At the DFT (r2SCAN) level, Sr2BiH in P4/nmm shows a magnetic moment per formula unit of 0.00 μB.
At the DFT (r2SCAN) level, WBe2B2 in P-3m1 shows a magnetic moment per formula unit of 0.00 μB.
At the DFT (r2SCAN) level, CsSc(CO<sub>3</sub>)<sub>2</sub> in R-3m, rhombohedral shows a magnetic moment per formula unit of 0.00 μB.
According to r2SCAN+rVV10, Y10In3Bi3 in P-62m (remark: the magnetic order is undecided) has a magnetic moment per formula unit of 1.20 μB.
At the r2SCAN+rVV10 level, Hf3Se2 in I4/mmm shows a magnetic moment per formula unit of 0.00 μB.
According to DFT (r2SCAN), NaW<sub>2</sub>N<sub>2</sub>F<sub>7</sub> in Cm, monoclinic has a magnetic moment per formula unit of 0.00 μB.
According to DFT (r2SCAN), FeScO<sub>3</sub> in Pnma, orthorhombic has a magnetic moment per formula unit of 0.00 μB.
At the r2SCAN+rVV10 level, AuThTe<sub>5</sub> in Cmcm, orthorhombic shows a magnetic moment per formula unit of 0.00 μB.